Task: estimate the PBEsol+DMFT result for TiP4 [C2/c].
Answer: electronic heat capacity coefficient γ 9.375 mJ/(mol K²)